## LaCu₂Al₂ in I4/mmm, #139
r2SCAN meta-GGA results
net spin moment: 0.00 μ_B/atom

## MgBe₂N₂ in P3̄m1, #164, P = 1.5 GPa
HSE06@PBE results
calculated min. direct gap: 6.611 eV

## LuHgSn in F4̄3m, #216
DFT-LDA results
frequency of the lowest Γ-point optical mode (negative values denote imaginary frequencies): 109.5 cm^-1

## zinc metaphosphate in P1, #1
DD-r²SCANH with spin-orbit coupling results
calculated band gap: 10.00 eV

## GeSi₁₁ in P3m1, #156
MACE-MPA-0 (machine-learned potential) results
formation enthalpy: 0.00 eV per atom

## 211 MAX phase Nb₂AlC, under biaxial strain of -4.5% in the (101̄0) plane
PET-OMat-S (machine-learned potential) results
average volume per atom: 14.0 Å^3/atom

## Y₂CuAg₂ in I4/mmm, #139
r2SCAN meta-GGA results
average volume per atom: 21.1 Å^3/atom

## Ti₃Sn₂ in R3̄m, #166
r2SCAN meta-GGA results
average volume per atom: 21.2 Å^3/atom

## w-BN in P63mc
DFT (PBE) results
calculated band gap: 5.21 eV
observed: BN (hexagonal, P63/mmc): band gap 6.4 eV (approximate)

## CdSnS₂ in P4̄m2, #115
r2SCAN meta-GGA results
density: 4.156 g cm⁻³
average nearest-neighbor distance: 2.625 Å
lattice parameter a: 4.294 Å
lattice constant c: 6.399 Å
mean distance d_avg of the 4 nearest atoms from the Sn site: 2.794 Å

## boron monophosphide in P6₃/mmc, #194
PET-MAD-S 1.6 (machine-learned potential) results
energy difference ΔE with respect to the wurtzite phase: 1419 meV atom⁻¹

## Al₇P₂As₅ in R3m, #160, under biaxial strain of +1% in the (0001) plane
DFT (PBE) results
electron effective mass: 0.34 mₑ